* C2 Mn1 Y1 in Cmcm, orthorhombic, ↑↑↓↓ spin order: DFT-r2SCAN electronic DOS in a window of about ±0.4 eV centered on the Fermi energy 0.342 states/eV per atom, largest local spin magnetic moment μ$_{spin}$ 1.878 Bohr magnetons
* Au5 Cu5 Sn2 in P2, monoclinic, at a pressure of 7.5 GPa: HSEsol electronic DOS in a window of about ±0.4 eV centered on the Fermi energy 0.221 states/eV per atom
* Co2 Ti5 in C2/c, monoclinic: HSEsol (remark: doubtful: the average over energy may be far from the value at the Fermi level itself, and can even change the other way) electronic DOS in a window of about ±0.4 eV centered on the Fermi energy 0.397 states/eV per atom
* Co2PdPt in P-1: BEEF-vdW electronic DOS in a window of about ±0.4 eV centered on the Fermi energy 1.018 states/eV per atom, electron spin polarization in an energy window around E$_F$ -71.30 %, largest local spin magnetic moment μ$_{spin}$ 1.910 Bohr magnetons
* Fe2Co3Ga in P-3m1, +3% biaxial strain in the (0001) plane: DFT-PBEsol electronic DOS in a window of about ±0.4 eV centered on the Fermi energy 0.619 states/eV per atom, electron spin polarization in an energy window around E$_F$ -37.94 %, largest local spin magnetic moment μ$_{spin}$ 2.812 Bohr magnetons, average of the two in-plane principal stresses (tension taken as positive) 12.11 GPa
* Rh7Co in I4/mmm: r²SCAN-L electronic DOS in a window of about ±0.4 eV centered on the Fermi energy 1.319 states/eV per atom, largest local spin magnetic moment μ$_{spin}$ 1.888 Bohr magnetons
* La8 Sb3 Sn1 Te4 in R-3m, rhombohedral: MS1 electronic DOS in a window of about ±0.4 eV centered on the Fermi energy 0.397 states/eV per atom
* cubic Laves phase TaCr$_2$, platinum substituting for tantalum, 1 out of 8: DFT-HSE06 electronic DOS in a window of about ±0.4 eV centered on the Fermi energy 0.532 states/eV per atom